First-principles data

r2SCAN gives B1 InN a conventional cell volume (8 atoms) of 100.9 Å³.
r2SCAN predicts that ScSbO$_{3}$ (R$\bar{3}$) has a conventional cell volume (hexagonal axes) of 410.7 Å³ and a number of formula units Z of 6.